First-principles data

## WMoF6 [R-3, rhombohedral]
r2SCAN+U results
linear pressure coefficient of Eg: -17.1 meV/GPa
theoretical V(dE_g/dV): 0.40 eV
theoretical volume deformation potential of the minimum direct band gap: 0.31 eV
d(log moment)/d(log volume): 0.00
incompressibility K: 23.6 GPa

## CsAlBr4 [Pnma]
r2SCAN+rVV10 results
linear pressure coefficient of Eg: 94.9 meV/GPa
theoretical V(dE_g/dV): -1.17 eV
theoretical volume deformation potential of the minimum direct band gap: -1.17 eV
incompressibility K: 12.3 GPa

## BaCuAsS4 [I-4, tetragonal]
r2SCAN+rVV10 results
linear pressure coefficient of Eg: -37.0 meV/GPa
theoretical V(dE_g/dV): 1.19 eV
theoretical volume deformation potential of the minimum direct band gap: 1.19 eV
incompressibility K: 32.1 GPa

## Na5Zr2F13 [C2/m, monoclinic]
r2SCAN results
linear pressure coefficient of Eg: 18.4 meV/GPa
theoretical V(dE_g/dV): -0.94 eV
theoretical volume deformation potential of the minimum direct band gap: -0.97 eV
incompressibility K: 51.2 GPa